First-principles data

compound & symmetry & case & method & remark & result \\
\hline
Fe2CrO5 & C2/c & - & r2SCAN+U & - & shortest Cr–O bond length 1.86 Å; shortest Fe–O bond length 1.91 Å \\
La2Ir4AuSn3 & P-4m2 & - & DFT-r2SCAN & - & CIE L* 76; a* coordinate in CIELAB color space 2; yellowness (b*) -2; chroma (C*$_{ab}$) 3 \\
Sr6Bi3As & P21/c & - & r2SCAN+rVV10 & - & volume per atom 40.5 Å3/atom \\
HfGeO$_{4}$ & I4$_{1}$/amd, No. 141 & - & DFT-HSE06 & - & calculated minimum direct band gap 6.26 eV \\
amorphous Al$_{0.7}$Zr$_{0.3}$O$_{1.65}$/GaN insulator-semiconductor interface & - & - & dielectric-dependent PBE0 & a learned potential made the glass & calculated dielectric film band gap (E$_{g}$) 6.87 eV \\
Cs$_{2}$NaCdF$_{6}$ & Fm-3m, No. 225 & +2.4% biaxial strain in the (001) plane & PET-MAD-S 1.6 (machine-learned potential) & without LO-TO splitting & maximum zone-center phonon frequency (no LO-TO splitting) 434 cm^-1 \\
SiGe(001) with a BaSi$_{6}$ overlayer & - & - & r2SCAN with HSE06 band edges & - & n-type Schottky barrier height 0.98 eV; p-type Schottky barrier height 0.05 eV \\
Cs$_{4}$KF$_{5}$ & I4/m, No. 87 & - & DFT-r2SCAN & - & E_above_hull 17 meV/atom; cohesive energy 3.65 eV/atom; crystallographic density D$_{x}$ 4.34 g/cm³ \\
Ba$_{3}$WO$_{5}$Cl$_{2}$ & P2$_{1}$/m, No. 11 & neutral V$_{\mathrm{W}}$ defect, 44-atom cell & DFT-r2SCAN & - & total spin magnetic moment of the cell 2 Bohr magnetons; largest local spin magnetic moment μ$_{spin}$ 0.514 Bohr magnetons \\
CsNaCdS$_{2}$ & I-4m2, No. 119 & - & r2SCAN+rVV10 & - & splitting of the top two valence bands 0.09 eV \\
Y$_{2}$Pd$_{3}$ & Immm, No. 71 & - & DFT-r2SCAN & - & plasma frequency 4.29 eV; r.m.s. Fermi speed 5.29 ×10⁵ m/s; ρ$_{0}$ × λ 15.1 ×10⁻¹⁶ Ω m²; lowest plasma frequency ω$_{p}$ 4.09 eV; largest intraband plasma frequency 4.51 eV; ρ × λ (best axis) 13.6 ×10⁻¹⁶ Ω m² \\
Sr$_{3}$Fe$_{2}$ScO$_{9}$ & P-3m1, No. 164 & - & r2SCAN+U & - & interband imaginary permittivity ε″ at 0.5 eV 14; interband imaginary permittivity ε″ at 0.75 eV 4.0; interband imaginary permittivity ε″ at 1 eV 5.2; interband imaginary permittivity ε″ at 1.25 eV 4.2; interband imaginary permittivity ε″ at 1.5 eV 3.4; interband imaginary permittivity ε″ at 2 eV 3.7 \\
Zr$_{2}$AuB$_{2}$ (110) surface & Cmmm, No. 65 & 9.1 Å film & DFT-r2SCAN & - & workfunction 3.31 eV \\
Li$_{8}$HfO$_{6}$ & R-3, No. 148 & - & DFT-r2SCAN & - & E_above_hull 0.0 meV/atom; cohesive energy 4.80 eV/atom; crystallographic density D$_{x}$ 4.17 g/cm³; ΔE$_{f}$ with SOC -2.402 eV/atom \\
BiFeSbO$_{6}$ & P312, No. 149 & - & DFT-r2SCAN & - & average iron spin moment with its induced spin polarisation included 4.03 Bohr magnetons \\
Pd$_{4}$Cu$_{2}$Zn$_{3}$ & P-3m1, No. 164 & - & DFT-r2SCAN & - & mean Pd Bader volume 16.2 Å^3; mean Cu Bader volume 11.4 Å^3; mean Zn Bader volume 11.5 Å^3 \\
TlIn$_{5}$Se$_{7}$ & P2$_{1}$/m, No. 11 & - & r2SCAN+rVV10 & - & main component V$_{zz}$ of the EFG tensor at Tl 5.77 ×10²¹ V/m²; EFG asymmetry parameter η at the Tl site 0.07 \\
amorphous Fe-B (26 at.% B, balance Fe) & - & - & DFT-r2SCAN & a learned potential made the glass & dens. 7.238 g/cm³; average coordination number Z 12.085; average bond length d$_{avg}$ 2.435 Å; formation energy relative to the pure elements -0.011 eV/atom \\
vacancy-ordered double perovskite Cs$_{2}$TeCl$_{6}$ & - & - & DD-r2SCANH & - & calculated direct band gap 4.719 eV \\
AuGeAs & C2, No. 5 & V$_{\mathrm{Au}}$ defect & r2SCAN with HSE06 band edges & - & (0/−1) acceptor level above the valence band 0.00 eV; (0/−1) acceptor level below the conduction band 0.45 eV \\
Na(110) on top of LaAlO$_{3}$(10−10) & - & - & r2SCAN+rVV10 & - & interface spacing 1.28 Å \\
BaIr$_{2}$GaAl (001) surface & P4/nmm, No. 129 & - & r2SCAN+rVV10 & - & workfunction 2.43 eV \\
Y$_{2}$CoZnC & P4/mmm, No. 123 & - & DFT-r2SCAN & - & volume per atom 18.1 Å3/atom \\
CaTe$_{3}$O$_{8}$ & C2/c, No. 15 & C$_{\mathrm{O}}$ defect, site 8f at 0.1 0.24 0.12 & DFT-HSE06 & - & (+4/+2) transition level above the valence band 1.08 eV; (+4/+2) transition level below the conduction band 2.61 eV; (+2/+1) double donor level above the valence band 2.32 eV; (+2/+1) double donor level below the conduction band 1.38 eV \\
ThPa$_{2}$O$_{7}$ & R-3m, No. 166 & - & DFT-r2SCAN & - & average electron effective mass 7.40 m0 \\
Mg$_{2}$CdZnO$_{4}$ & P4mm, No. 99 & -3% biaxial strain in the (001) plane & BLYP & doubtful: it relaxed to a cell whose proportions differ from the given one's by over 8% & E(ε) − E(0) 0.890 meV/atom; average in-plane stress (tensile positive) -0.994 GPa \\
Na$_{2}$Cr$_{2}$TiS$_{6}$ & C2/m, No. 12 & - & r2SCAN + SOC & - & MAE/V 0.029 MJ/m³; magnetic anisotropy ΔE 0.019 meV per magnetic atom \\
Sr$_{4}$OF$_{6}$ & P4$_{2}$/nmc, No. 137 & - & DFT-r2SCAN & - & electron polaron coupling constant α 3.64; electron polaron binding energy E$_{p}$ 186 meV; electron polaron mass 1.3 m0; averaged LO-phonon energy E$_{LO}$ 48 meV \\
SbP$_{3}$S$_{2}$Se$_{4}$ & Cm, No. 8 & - & rVV10 & - & highest Γ-point phonon frequency of the simulation cell 444.9 cm^-1 \\
AgGaGeS4 & I-4 & at 600 K & DFT-r2SCAN & - & frequency at 50% cumulative lattice thermal conductivity 30 cm^-1; frequency at 90% cumulative lattice thermal conductivity 95 cm^-1 \\
BaSb$_{2}$O$_{6}$ & P-31m, No. 162 & on the lattice of PbSb2O6 & DFT-PBEsol & - & static dielectric constant κ 9.4 \\
ZrTiCr$_{2}$Fe$_{2}$ & Cm, No. 8 & - & DFT-r2SCAN & - & net spin moment 0.00 μ_B/atom \\